Simulation summary

- Al4InCuS8 [#160]: r²SCAN shifted to the HSE06 gap computed onset above band gap 0.37 eV, onset of direct absorption at 10 per μm 4.30 eV, direct absorption at 589 nm 0.049 per μm, efficiency of an ideal solar cell 0.5 μm thick by direct absorption 12.9 %
- BaCa2RhO5 [Immm]: HSE06 computed band gap 1.50 eV
- SrCaP2 [P-62m]: r²SCAN+rVV10 mean Bader charge (Sr) 1.41 e, mean Bader charge (Ca) 1.42 e, mean Bader charge (P) -1.41 e
- TlRb2Cs3Br6 [#12]: r²SCAN+rVV10 energy above hull 33 meV/atom, cohesive energy 3.09 eV/atom, density 4.07 g/cm³, formation energy with spin-orbit coupling -1.801 eV/atom
- SrThP2 [I41/amd]: r²SCAN+rVV10 (remark: without LO-TO splitting) highest zone-center phonon 264 cm-1
- MoMnIrGe [F-43m]: LDA (remark: without LO-TO splitting) highest zone-center phonon 242 cm-1
- NiPdSi [#129]: r²SCAN resistivity times mean free path, ρλ (along c) 29.93 10⁻¹⁶ Ω m²
- InSb2S4Cl [#12], indium vacancy, in the growth environment that most promotes this defect: r²SCAN+rVV10 with HSE06 band edges (remark: further charges may be stable) formation energy with Fermi level in mid gap 1.46 eV
- Ga4Au7La3 [#12]: r²SCAN volume 20.9 Å³/atom
- CuZrGe2 [#129]: r²SCAN electrons per atom (filled shells, Ge 4p) 2.9, band centre from the Fermi level (filled shells, Ge 4p) -3.08 eV
- Pd2O2F3 [C2/c]: r²SCAN (remark: metallic, and in good metals electrons carry most of the heat) bulk over shear modulus 2.65, longitudinal sound speed 5.28 km/s, transverse sound speed 2.65 km/s, mean sound speed 2.97 km/s, Debye temperature 393 K, minimum lattice thermal conductivity 1.2 W/(m K)
- BiTeCl [P63mc]: r²SCAN+rVV10 shifted to the HSE06 gap computed onset above band gap 0.31 eV, onset of direct absorption at 10 per μm 2.69 eV, direct absorption at 589 nm 0.95 per μm, efficiency of an ideal solar cell 0.5 μm thick by direct absorption 18.9 %
- LBO (LiB3O5): r²SCAN bulk modulus 88 GPa
- BaCrF6 [C2/m]: r²SCAN+U hole mass (along b) 4.8 m_e, hole mass (at 23° from a) 6.4 m_e, hole mass (at 23° from the normal to the ab plane) 13 m_e
- ZrSrK2Se4 [#10]: r²SCAN+rVV10 shifted to the HSE06 gap refractive index at 589 nm (at 41° from c) 2.46, refractive index at 589 nm (along b) 2.77, refractive index at 589 nm (at 24° from a) 2.84
- Y2SbO2 [#139]: r²SCAN magnetic moment 0.00 μB/atom
- Ti2La2O7 [#12]: PBEsol (remark: without LO-TO splitting) highest zone-center phonon 835 cm-1
- ordered Mg0.5Zn0.5Te [#115], aluminum atom occupying a zinc lattice site, in the growth environment that most promotes this defect: r²SCAN+rVV10 with HSE06 band edges (remark: further charges may be stable) formation energy with Fermi level at valence band top (charge +1) -1.21 eV, formation energy with Fermi level at valence band top (charge -1) 3.52 eV
- MoMgSr2O6 [#87], niobium atom occupying a molybdenum lattice site: r²SCAN with HSE06 band edges emission width at 300 K (electron capture at charge 0) 0.61 eV
- Sc5Si2S2 [#64]: r²SCAN electrons per atom (filled shells, Sc 3d) 2.0, band centre from the Fermi level (filled shells, Sc 3d) -2.28 eV, electrons per atom (filled shells, Si 3p) 3.3, band centre from the Fermi level (filled shells, Si 3p) -2.94 eV, electrons per atom (filled shells, S 3p) 4.8, band centre from the Fermi level (filled shells, S 3p) -5.29 eV
- SrBiO3 [R-3], (11-20) surface, 6.1 Å film: r²SCAN surface energy 0.68 J/m2
- Ni3Mo2O11Se [#2]: r²SCAN+U formation energy -1.55 eV/atom
- TlBSe3 [#9]: r²SCAN field gradient Vzz (Tl) 4.33 ×10²¹ V/m², field gradient's asymmetry (Tl) 0.93, field gradient Vzz (B) -0.31 ×10²¹ V/m², field gradient's asymmetry (B) 0.52, quadrupole coupling size (B) 0.303 MHz, highest NQR line (B) 0.158 MHz
- RuCuBa2O6 [#139]: r²SCAN elastic constant (C11) 270 GPa, elastic constant (C12) 85.3 GPa, elastic constant (C13) 92.5 GPa, elastic constant (C33) 130 GPa, elastic constant (C44) 67.9 GPa, elastic constant (C66) 50.2 GPa